Calculated properties

| formula | space group | theory | result |
|---|---|---|---|
| Sr4PtAsO | No. 107 | r2SCAN+rVV10 | principal EFG component V_zz at the As site -3.80 ×10²¹ V/m²; electric field gradient asymmetry η at the arsenic nucleus 0.00; size of the As NMR quadrupolar coupling C_Q 28.6 MHz; highest pure quadrupole resonance frequency of arsenic 14.3 MHz; principal EFG component V_zz at the O site 3.99 ×10²¹ V/m²; electric field gradient asymmetry η at the oxygen nucleus 0.00 |
| Ba3Pd4Au4 | I-43m | r²SCAN | principal EFG component V_zz at the Ba site -13.5 ×10²¹ V/m²; electric field gradient asymmetry η at the barium nucleus 0.00; size of the Ba NMR quadrupolar coupling C_Q 76.9 MHz; highest pure quadrupole resonance frequency of barium 38.4 MHz; principal EFG component V_zz at the Pd site -8.56 ×10²¹ V/m²; electric field gradient asymmetry η at the palladium nucleus 0.00 |
| Y12Ni6Bi | No. 204 | r²SCAN | principal EFG component V_zz at the Bi site 0.00 ×10²¹ V/m² |
| FrCl3 | No. 62 | r2SCAN+rVV10 | principal EFG component V_zz at the Fr site 7.94 ×10²¹ V/m²; electric field gradient asymmetry η at the francium nucleus 0.41 |
| CrRu3Si2 | P4/mmm | r²SCAN | principal EFG component V_zz at the Cr site 2.45 ×10²¹ V/m²; electric field gradient asymmetry η at the chromium nucleus 0.00; size of the Cr NMR quadrupolar coupling C_Q 8.88 MHz; highest pure quadrupole resonance frequency of chromium 4.44 MHz; principal EFG component V_zz at the Si site -0.69 ×10²¹ V/m²; electric field gradient asymmetry η at the silicon nucleus 0.00 |
| AgSnGeS4 | No. 74 | r²SCAN | principal EFG component V_zz at the Ag site -1.34 ×10²¹ V/m²; electric field gradient asymmetry η at the silver nucleus 0.63; principal EFG component V_zz at the Sn site -3.42 ×10²¹ V/m²; electric field gradient asymmetry η at the tin nucleus 0.55; principal EFG component V_zz at the Ge site 1.67 ×10²¹ V/m²; electric field gradient asymmetry η at the germanium nucleus 0.71 |
| RbPaO3 | No. 221 | r²SCAN | principal EFG component V_zz at the Rb site 0.00 ×10²¹ V/m²; principal EFG component V_zz at the Pa site 0.00 ×10²¹ V/m²; principal EFG component V_zz at the O site 0.41 ×10²¹ V/m²; electric field gradient asymmetry η at the oxygen nucleus 0.00; size of the O NMR quadrupolar coupling C_Q 0.252 MHz; highest pure quadrupole resonance frequency of oxygen 0.075 MHz |
| HgAs | No. 166 | r2SCAN+rVV10 | principal EFG component V_zz at the As site -7.06 ×10²¹ V/m²; electric field gradient asymmetry η at the arsenic nucleus 0.00; size of the As NMR quadrupolar coupling C_Q 53.1 MHz; highest pure quadrupole resonance frequency of arsenic 26.6 MHz |